Computed values

[DFT-r2SCAN] Zr2Rh12Si7 (space group P-3): energy above the convex hull = 5 meV atom⁻¹, atomization energy per atom = 6.16 eV per atom, Fermi-level density of states = 0.19 per eV per atom, bare linear specific-heat coefficient γ_b = 9.5 mJ/(mol K²), crystal density = 8.89 g cm⁻³
[DFT-r2SCAN] Mg5Au6Ge (space group No. 65): energy above the convex hull = 58 meV atom⁻¹, atomization energy per atom = 3.22 eV per atom, Fermi-level density of states = 0.29 per eV per atom, bare linear specific-heat coefficient γ_b = 8.2 mJ/(mol K²), crystal density = 10.85 g cm⁻³, energy of formation including the spin-orbit interaction = -0.473 eV per atom